DFT results

| crystal | symmetry | method | result |
|---|---|---|---|
| KBiP2Se6 | P21 | r2SCAN+rVV10 | avg. on-site spring constant k of K 28 N/m; avg. on-site spring constant k of Bi 67 N/m; avg. on-site spring constant k of P 291 N/m; avg. on-site spring constant k of Se 114 N/m |
| CaSrTe$_{2}$ | P4/mmm | r2SCAN+rVV10 | avg. on-site spring constant k of Sr 78 N/m; avg. on-site spring constant k of Ca 48 N/m; avg. on-site spring constant k of Te 70 N/m |
| RbKZn2Sb2 | P-3m1 | r2SCAN+rVV10 | avg. on-site spring constant k of Rb 27 N/m; avg. on-site spring constant k of K 27 N/m; avg. on-site spring constant k of Zn 88 N/m; avg. on-site spring constant k of Sb 105 N/m |
| CoIn$_{5}$Tm | P4/mmm | r2SCAN meta-GGA | avg. on-site spring constant k of Tm 104 N/m; avg. on-site spring constant k of Co 106 N/m; avg. on-site spring constant k of In 93 N/m |
| MgSe$_{2}$Zn | Pnma | r2SCAN+rVV10 | avg. on-site spring constant k of Mg 100 N/m; avg. on-site spring constant k of Zn 96 N/m; avg. on-site spring constant k of Se 119 N/m |
| Cl$_{6}$DyNa$_{3}$ | P2$_{1}$/c | r2SCAN+rVV10 | avg. on-site spring constant k of Na 30 N/m; avg. on-site spring constant k of Dy 178 N/m; avg. on-site spring constant k of Cl 60 N/m |
| CdCl$_{3}$H$_{3}$O | Pnma | r2SCAN+rVV10 | avg. on-site spring constant k of Cd 89 N/m; avg. on-site spring constant k of O 665 N/m; avg. on-site spring constant k of H 213 N/m; avg. on-site spring constant k of Cl 64 N/m |
| CCl$_{2}$Eu$_{2}$N$_{2}$ | C2/m | r2SCAN meta-GGA | avg. on-site spring constant k of Eu 93 N/m; avg. on-site spring constant k of C 848 N/m; avg. on-site spring constant k of N 469 N/m; avg. on-site spring constant k of Cl 52 N/m |
| GaKO$_{12}$P$_{4}$ | C2/m | r2SCAN meta-GGA | avg. on-site spring constant k of K 30 N/m; avg. on-site spring constant k of Ga 293 N/m; avg. on-site spring constant k of P 1044 N/m; avg. on-site spring constant k of O 400 N/m |
| Zn2Fe3VO8 | C2/m | r2SCAN+U | avg. on-site spring constant k of Zn 159 N/m; avg. on-site spring constant k of Fe 236 N/m; avg. on-site spring constant k of V 299 N/m; avg. on-site spring constant k of O 199 N/m |
| Ba$_{2}$FeO$_{6}$Ru | Fm$\bar{3}$m | r2SCAN+U | avg. on-site spring constant k of Ba 127 N/m; avg. on-site spring constant k of Fe 165 N/m; avg. on-site spring constant k of Ru 486 N/m; avg. on-site spring constant k of O 153 N/m |
| chalcopyrite As$_{2}$SnZn | I$\bar{4}$2d | r2SCAN+rVV10 | avg. on-site spring constant k of Zn 103 N/m; avg. on-site spring constant k of Sn 170 N/m; avg. on-site spring constant k of As 158 N/m |
| CrMn$_{2}$Se$_{6}$ | C2/m | r2SCAN+rVV10 | avg. on-site spring constant k of Mn 165 N/m; avg. on-site spring constant k of Cr 133 N/m; avg. on-site spring constant k of Se 111 N/m |
| Cs2MgH4 | I4/mmm | r2SCAN meta-GGA | avg. on-site spring constant k of Cs 39 N/m; avg. on-site spring constant k of Mg 88 N/m; avg. on-site spring constant k of H 37 N/m |
| Be$_{3}$P$_{2}$ | P4$_{2}$/nmc | r2SCAN meta-GGA | avg. on-site spring constant k of Be 108 N/m; avg. on-site spring constant k of P 187 N/m |
| AuCuNiO$_{4}$ | Imma | r2SCAN+U | avg. on-site spring constant k of Cu 95 N/m; avg. on-site spring constant k of Ni 212 N/m; avg. on-site spring constant k of Au 547 N/m; avg. on-site spring constant k of O 164 N/m |
| C$_{4}$H$_{10}$CdCl$_{4}$F$_{6}$N$_{2}$ | C2/c | r2SCAN+rVV10 | avg. on-site spring constant k of N 952 N/m; avg. on-site spring constant k of H 240 N/m; avg. on-site spring constant k of Cd 96 N/m; avg. on-site spring constant k of C 844 N/m; avg. on-site spring constant k of Cl 54 N/m; avg. on-site spring constant k of F 277 N/m |
| alpha-(UO$_{2}$)$_{2}$(C$_{2}$O$_{4}$)(OH)$_{2}$·2H$_{2}$O | - | r2SCAN+rVV10 | avg. on-site spring constant k of U 776 N/m; avg. on-site spring constant k of H 244 N/m; avg. on-site spring constant k of C 888 N/m; avg. on-site spring constant k of O 378 N/m |
| In$_{2}$MnO$_{6}$Ti | R3 | r2SCAN+U | avg. on-site spring constant k of Mn 147 N/m; avg. on-site spring constant k of In 258 N/m; avg. on-site spring constant k of Ti 325 N/m; avg. on-site spring constant k of O 186 N/m |
| Cu$_{2}$O$_{4}$S | Fddd | r2SCAN+rVV10 | avg. on-site spring constant k of Cu 132 N/m; avg. on-site spring constant k of S 1149 N/m; avg. on-site spring constant k of O 359 N/m |
| S$_{2}$SeZn$_{3}$ | Cc | r2SCAN meta-GGA | avg. on-site spring constant k of Zn 107 N/m; avg. on-site spring constant k of Se 151 N/m; avg. on-site spring constant k of S 152 N/m |
| Bi$_{12}$NiO$_{20}$ | C2 | r2SCAN+U | avg. on-site spring constant k of Bi 206 N/m; avg. on-site spring constant k of Ni 303 N/m; avg. on-site spring constant k of O 139 N/m |
| MoO$_{8}$RbS$_{2}$ | P$\bar{3}$ | r2SCAN+U | avg. on-site spring constant k of Rb 29 N/m; avg. on-site spring constant k of Mo 376 N/m; avg. on-site spring constant k of S 1233 N/m; avg. on-site spring constant k of O 370 N/m |
| CN$_{2}$Zn | R$\bar{3}$m | r2SCAN meta-GGA | avg. on-site spring constant k of Zn 101 N/m; avg. on-site spring constant k of C 872 N/m; avg. on-site spring constant k of N 492 N/m |
| CoMoO3(SeO3)·H2O | P-1, triclinic | r2SCAN+U | avg. on-site spring constant k of Co 162 N/m; avg. on-site spring constant k of Mo 764 N/m; avg. on-site spring constant k of H 250 N/m; avg. on-site spring constant k of Se 540 N/m; avg. on-site spring constant k of O 296 N/m |
| AgAuCl$_{4}$ | C2/c | r2SCAN+rVV10 | avg. on-site spring constant k of Ag 36 N/m; avg. on-site spring constant k of Au 294 N/m; avg. on-site spring constant k of Cl 95 N/m |
| TiNiSi-type LaPtSn | Pnma | r2SCAN meta-GGA | avg. on-site spring constant k of La 85 N/m; avg. on-site spring constant k of Pt 78 N/m; avg. on-site spring constant k of Sn 124 N/m |
| CuIn3Sb2Te2 | P-4m2 | r2SCAN+rVV10 | avg. on-site spring constant k of Cu 55 N/m; avg. on-site spring constant k of In 113 N/m; avg. on-site spring constant k of Sb 137 N/m; avg. on-site spring constant k of Te 111 N/m |